DFT results

1. Li₂NiSiO₄ in Pc: r²SCAN+U electron band mass 22.00 m_0
2. AuInSb₂ in P2/m: r²SCAN+rVV10 shear modulus 14.9 GPa, elastic modulus 40.3 GPa, ν 0.36, crystal density 8.87 g/cm^3, bulk modulus under hydrostatic loading 42.0 GPa, AU 10
3. F4̄3m gallium nitride (100) covered by P6₃/mmc PtSn (101̄1): r²SCAN+rVV10 with HSE06 band edges (remark: this method failed a lab check: a barrier's change between two metals on one substrate) n-type barrier height 1.48 eV, p-type barrier height 1.52 eV
4. MnFe₂Ni₈ in C2/m, +1.2% uniaxial strain along [100]: PBEsol+DMFT largest paramagnetic-state d-shell local moment at long times 3.366 μ_B, largest equal-time local magnetic moment of any d shell 3.563 μ_B
5. La₃RhSi₂ in Pnma: HSE06 theoretical band-gap energy 0.0 eV
6. Y5IrIn2 in Pnma: r²SCAN mean atoms-in-molecules (AIM) basin volume for Y 18.9 Å³, mean atoms-in-molecules (AIM) basin volume for Ir 40.1 Å³, mean atoms-in-molecules (AIM) basin volume for In 41.9 Å³
7. CaMg₃Ag₂ in P6/mmm: r²SCAN bulk modulus B0 46 GPa
8. Zn4Se2STe in I-42m: r²SCAN+D4 atomic volume 23 Å^3/atom
9. Ag₃VTe₄ in P4̄3m: r²SCAN+rVV10 Ag root mean square displacement (1D RMSD) at 0 K 0.051 Å, V root mean square displacement (1D RMSD) at 0 K 0.045 Å, Te root mean square displacement (1D RMSD) at 0 K 0.044 Å
10. Mn3FeSn2(PO4)6 in P1: r²SCAN+U net magnetic moment μ 0.2 μ_B/atom
11. Pd₂Ag₆Au in P4₂/mnm: r²SCAN real dielectric function ε1(633 nm) -7.7, imaginary permittivity ε″ at 633 nm 10
12. Co2PtS4 in Fd-3m: r²SCAN average phonon frequency of the Co atoms 228 cm^-1, average phonon frequency of the Pt atoms 104 cm^-1, average phonon frequency of the S atoms 301 cm^-1
13. MgHgGe₂As₄ in I4̄, -1.2% uniaxial strain along [001]: r²SCAN unit-cell parameter a 5.988 Å, lattice parameter c 11.10 Å, crystal density 5.588 g/cm^3, average nearest-neighbor distance 2.487 Å, min. As–1NN distance 2.439 Å, longest As–X distance (X = first-shell neighbor) 2.655 Å
14. P6₃/mmc nickel antimonide (0001) on P4₂/mnm dititanium nitride (110): r²SCAN+rVV10 closest atomic contact across the interface 2.31 Å
15. MgGeN2 in Cm, Li on Mg's site, site 2a at 0.25 0 0.75: DD-RSH-CAM (remark: further charges may be stable) acceptor ionization energy (0/1-) 1.27 eV, (0/1-) level's depth below the conduction band minimum 2.13 eV
16. ScAlF₆ in Fm3̄m, valence-band holes: r²SCAN + spin-orbit coupling 300 K Seebeck coefficient when doped to 1e+18 carriers per cubic centimeter 817 μV/K, 300 K Seebeck coefficient when doped to 1e+19 carriers per cubic centimeter 618 μV/K, 300 K Seebeck coefficient when doped to 1e+20 carriers per cubic centimeter 420 μV/K, 300 K Seebeck coefficient when doped to 1e+21 carriers per cubic centimeter 223 μV/K